Computed values

tetragonal Pt-In compound PtIn5 (space group I4/mcm) by DFT (r2SCAN) -> unit cell volume 555.4 Å³, number of atoms in the cell 24, volume per atom 23.14 Å³
orthorhombic tantalum nickel phosphide TaNiP2 (space group Pnma) by DFT (r2SCAN) -> unit cell volume (Z = 4) 218.2 Å³, volume per atom 13.64 Å³
orthorhombic Pd-Ni-Ag-Sn compound Pd4NiAgSn2 (space group Pmmm) by DFT-PBEsol -> cell volume 124.0 Å³, number of atoms in the cell 8
trigonal silver calcium scandium fluoride AgCaScF6 (space group P3) by DFT-PBEsol -> cell volume (9 atoms) 104.1 Å³, volume per atom 11.56 Å³
Na3BiSb2Te6 (space group C2/m) by DFT-PBEsol (remark: doubtful: it relaxed to a cell whose proportions differ from the given one's by over 8%) -> unit cell volume 750.4 Å³, number of formula units Z 2
trigonal Cr3RuCN3 (space group P3m1) by SevenNet-l3i5 (machine-learned potential) -> volume of the conventional unit cell 72.28 Å³, number of formula units Z 1
hexagonal Nb4GeC2S (space group P-6m2) by DFT (r2SCAN) -> cell volume 112.6 Å³, number of formula units Z 1
monoclinic nickel vanadium sulfide NiV3S6 (space group C2/m) by DFT (r2SCAN) -> unit cell volume 343.8 Å³, number of formula units Z 2
Pd8PtIn2 (space group C2/m) by DFT (r2SCAN) -> unit cell volume (Z = 2) 346.7 Å³
orthorhombic Ta-Pb compound Ta3Pb (space group Cmmm) by DFT-PBEsol -> cell volume (Z = 2) 149.5 Å³
cubic cesium indium fluoride Cs3InF6 (space group Fm-3m) by DFT-PBEsol -> cell volume V (Z = 4) 907.2 Å³, volume per atom 22.68 Å³
SnGeS2 (space group Cmc21) by optB88-vdW -> conventional cell volume 388.7 Å³, number of atoms in the cell 16
trigonal tantalum tungsten nitride TaWN (space group P3m1) by DFT (r2SCAN) -> cell volume V 38.46 Å³, number of atoms in the cell 3
YScMg14 (space group P4/mmm) by DFT (r2SCAN) -> unit-cell volume (Z = 1) 370.9 Å³
rock-salt AgBr (space group Fm-3m) by PET-OMat (a learned potential that was trained on PBE), at its own relaxed structure and not DFT's -> unit cell volume 198.8 Å³, number of atoms in the cell 8
Rh (space group Fm-3m) by DFT-PBEsol -> unit cell volume (4 atoms) 53.99 Å³, volume per atom 13.50 Å³
hexagonal scandium iridium germanide ScIrGe (space group P-62m) by DFT (r2SCAN) -> cell volume V 147.6 Å³, number of formula units Z 3
rhombohedral In2Al2PAs3 (space group R3m) by GFN1-xTB (tight binding) -> conventional cell volume (hexagonal axes, 24 atoms) 572.7 Å³, volume per atom 23.86 Å³
monoclinic lead indium oxide PbIn2O4 (space group C2/m) by DFT (r2SCAN) -> unit cell volume 226.0 Å³, number of formula units Z 2
triclinic CoMn5(PO4)6 (space group P1) by r2SCAN+U -> cell volume (Z = 1) 429.1 Å³, volume per atom 11.92 Å³
orthorhombic Pt2GeSi (space group Pmc2_1) by DFT-PBEsol -> unit-cell volume (8 atoms) 124.7 Å³, volume per atom 15.59 Å³
monoclinic Sn7Ge5Pb2 (space group Cm) by DFT (r2SCAN) -> unit cell volume 880.2 Å³, number of atoms in the cell 28, volume per atom 31.44 Å³
tetragonal cadmium tin telluride Cd4SnTe5 (space group I4/mmm) by rev-vdW-DF2 -> unit cell volume (20 atoms) 595.5 Å³
tetragonal SrScHO2 (space group P4/mbm) by DFT (r2SCAN) -> unit cell volume (Z = 2) 129.9 Å³